1. chalcopyrite copper indium selenide [#122]: r²SCAN+rVV10 conventional cell volume 387.7 Å³, number of atoms in the cell 16
2. GaYO2S [#99]: TM unit cell volume (Z = 1) 77.34 Å³, volume per atom 15.47 Å³
3. Pt2Co2SiGe [#187]: DFT (PBE) (remark: doubtful) cell volume V 81.61 Å³, number of formula units Z 1
4. Pt5Mo [#8]: MEAM (force field) unit cell volume (Z = 2) 179.3 Å³
5. NbNaK2Se4 [#121]: hybrid DFT (HSE06) cell volume 489.7 Å³, number of atoms in the cell 16
6. NiBaAs [#198]: DFT (PBE) unit cell volume 282.6 Å³, number of formula units Z 4, volume per atom 23.55 Å³
7. InPd5Ge [#123]: MACE-MPA-0 (machine-learned potential) cell volume V 116.0 Å³, number of formula units Z 1
8. Rh4Mg [#87]: DFT (r2SCAN) unit cell volume 141.2 Å³, number of atoms in the cell 10
9. RbNaPH [P3m1]: DFT (r2SCAN) unit cell volume 99.63 Å³, number of atoms in the cell 4, volume per atom 24.91 Å³
10. La5Pb3 [P63/mcm]: DFT (r2SCAN) unit-cell volume 569.3 Å³, number of formula units Z 2, volume per atom 35.58 Å³
11. C6H6N2O4S [#9]: rVV10 unit cell volume 764.2 Å³, number of atoms in the cell 76, volume per atom 10.06 Å³
12. CoKGe2O6 [#15]: PBE+U unit cell volume 521.6 Å³, number of atoms in the cell 40
13. In6CuRh5 [#164]: r²SCAN+rVV10 volume of the unit cell 195.8 Å³, number of atoms in the cell 12, volume per atom 16.32 Å³
14. Al7Te8I5 [#1]: r²SCAN+rVV10 unit cell volume 690.0 Å³, number of atoms in the cell 20, volume per atom 34.50 Å³
15. RhCaH7 [#8]: DFT (r2SCAN) unit cell volume (Z = 2) 169.7 Å³
16. Pt2YCa [#225]: DFT (r2SCAN) unit cell volume (16 atoms) 332.8 Å³